r2SCAN gives Ti₃N₂ (space group R-3c, rhombohedral) an energy above hull (E_hull) of 55 meV/atom, a cohesive energy per atom of 6.35 eV/atom, a N(EF) of 0.39 per eV per atom, a bare Sommerfeld coefficient of 4.65 mJ/(mol K²) and a crystallographic density Dx of 5.12 g/cm^3.
r2SCAN gives Li₂Sn₅ (space group P4/mbm, tetragonal) an energy above hull (E_hull) of 37 meV/atom, a cohesive energy per atom of 2.93 eV/atom, a N(EF) of 0.38 per eV per atom, a bare Sommerfeld coefficient of 6.23 mJ/(mol K²), a crystallographic density Dx of 6.14 g/cm^3 and a formation enthalpy with spin-orbit coupling of -0.150 eV/atom.
r2SCAN predicts that Ti₄MnPt₅ (space group Pmmm, orthorhombic) has an energy above hull (E_hull) of 21 meV/atom, a cohesive energy per atom of 5.97 eV/atom, a N(EF) of 0.59 per eV per atom, a bare Sommerfeld coefficient of 14.0 mJ/(mol K²), a crystallographic density Dx of 13.3 g/cm^3 and a formation enthalpy with spin-orbit coupling of -0.924 eV/atom.
r2SCAN predicts that Y₂Ir₃Si (space group P6₃/mmc, hexagonal) has an energy above hull (E_hull) of 31 meV/atom, a cohesive energy per atom of 6.71 eV/atom, a N(EF) of 0.56 per eV per atom, a bare Sommerfeld coefficient of 7.86 mJ/(mol K²), a crystallographic density Dx of 12.5 g/cm^3 and a formation enthalpy with spin-orbit coupling of -0.989 eV/atom.
r2SCAN gives CsPtWO₆ (space group Imma, orthorhombic) an energy above hull (E_hull) of 62 meV/atom, a cohesive energy per atom of 5.10 eV/atom, a N(EF) of 0.31 per eV per atom, a bare Sommerfeld coefficient of 6.57 mJ/(mol K²), a crystallographic density Dx of 7.52 g/cm^3 and a formation enthalpy with spin-orbit coupling of -1.625 eV/atom.
r2SCAN predicts that Co₅Ga (space group C2/m, monoclinic) has an energy above hull (E_hull) of 41 meV/atom, a cohesive energy per atom of 4.43 eV/atom, a N(EF) of 0.71 per eV per atom, a bare Sommerfeld coefficient of 10.08 mJ/(mol K²) and a crystallographic density Dx of 8.93 g/cm^3.
r2SCAN gives Ag8ZnAl2 (space group C2/m) an energy above hull (E_hull) of 29 meV/atom, a cohesive energy per atom of 2.91 eV/atom, a N(EF) of 0.24 per eV per atom, a bare Sommerfeld coefficient of 6.3 mJ/(mol K²) and a crystallographic density Dx of 8.97 g/cm^3.
r2SCAN predicts that Y₁₂In₃Al (space group P4/mmm, tetragonal) has an energy above hull (E_hull) of 43 meV/atom, a cohesive energy per atom of 4.07 eV/atom, a N(EF) of 0.72 per eV per atom, a bare Sommerfeld coefficient of 27.2 mJ/(mol K²) and a crystallographic density Dx of 5.21 g/cm^3.